DFT results

Cs3In2As3 [C2/m], temperature: 300 by Boltzmann equation in the hybrid HSE06 -> mean lattice thermal conductivity at 300 K by the Boltzmann equation in HSE06 0.27 W/(m K), lattice thermal conductivity in its worst direction at 300 K by the Boltzmann equation in HSE06 0.15 W/(m K), ratio of the best direction's lattice thermal conductivity to the worst's at 300 K by the Boltzmann equation in HSE06 3.02, mean width of the phonons, as a share of their frequency, at 300 K by the Boltzmann equation in HSE06 7.20 %, share of the lattice thermal conductivity that is tunnelling between modes at 300 K by the Boltzmann equation in HSE06 34.00 %
ZnGaON [R3m], temperature: 300, grain: 20 by Boltzmann equation in the hybrid HSE06 -> mean lattice thermal conductivity at 300 K by the Boltzmann equation in HSE06 60.09 W/(m K), lattice thermal conductivity in its worst direction at 300 K by the Boltzmann equation in HSE06 56.60 W/(m K), ratio of the best direction's lattice thermal conductivity to the worst's at 300 K by the Boltzmann equation in HSE06 1.09, mean width of the phonons, as a share of their frequency, at 300 K by the Boltzmann equation in HSE06 0.76 %, share of the lattice thermal conductivity that is tunnelling between modes at 300 K by the Boltzmann equation in HSE06 0.45 %, mean lattice thermal conductivity in HSE06 at 300 K in grains of 20 nm 11.3 W/(m K)
rhombohedral LiNbO3 [R3c], temperature: 300 by Boltzmann equation in the hybrid HSE06 -> mean lattice thermal conductivity at 300 K by the Boltzmann equation in HSE06 4.03 W/(m K), lattice thermal conductivity in its worst direction at 300 K by the Boltzmann equation in HSE06 3.57 W/(m K), ratio of the best direction's lattice thermal conductivity to the worst's at 300 K by the Boltzmann equation in HSE06 1.39, mean width of the phonons, as a share of their frequency, at 300 K by the Boltzmann equation in HSE06 3.51 %, share of the lattice thermal conductivity that is tunnelling between modes at 300 K by the Boltzmann equation in HSE06 12.15 %; vs measured: thermal conductivity 4.6 W/(m K)
ZrWRe2N6 [Amm2], temperature: 300 by Boltzmann equation in the hybrid HSE06 -> mean lattice thermal conductivity at 300 K by the Boltzmann equation in HSE06 62.37 W/(m K), lattice thermal conductivity in its worst direction at 300 K by the Boltzmann equation in HSE06 25.14 W/(m K), ratio of the best direction's lattice thermal conductivity to the worst's at 300 K by the Boltzmann equation in HSE06 3.25, mean width of the phonons, as a share of their frequency, at 300 K by the Boltzmann equation in HSE06 0.24 %, share of the lattice thermal conductivity that is tunnelling between modes at 300 K by the Boltzmann equation in HSE06 0.26 %